DFT results

TaGe (space group P2_13, cubic) was studied in PBEsol, where its unit cell volume (8 atoms) equals 131.3 Å³.